Calculated properties

| Crystal | Symmetry | Theory | Result |
|---|---|---|---|
| yttrium platinum telluride (Y2PtTe2) | R-3m | r2SCAN+rVV10 | cell volume V (hexagonal axes) 464.5 Å³; number of atoms in the cell 15; volume per atom 30.97 Å³ |
| Cu2CdSiS4 | I-42m | DFT-PBEsol | cell volume V 299.2 Å³; number of atoms in the cell 16 |
| ferroelectric orthorhombic hafnium oxide | - | PET-MAD-S 1.6 (machine-learned potential) | cell volume V 133.7 Å³; number of atoms in the cell 12 |
| Ba3GeS5 | Pnma | optB88-vdW | cell volume V 996.5 Å³; number of atoms in the cell 36 |